Computed values

At the Boltzmann equation in r²SCAN level, LiZr2N3 (Cmcm) shows an off-diagonal share of the lattice thermal conductivity at room temperature from r2SCAN Boltzmann transport of 2.59 %, a ratio of largest to smallest principal lattice thermal conductivity at room temperature from the phonon Boltzmann equation at the r²SCAN level of 2.10, a lowest directional κL at room temperature (r2SCAN, phonon BTE) of 10.12 W m⁻¹ K⁻¹, a mean ratio of phonon line width to phonon frequency at room temperature (DFT-BTE, r2SCAN) of 1.74 % and an average lattice thermal conductivity at room temperature from the Boltzmann transport equation with r2SCAN of 13.97 W m⁻¹ K⁻¹.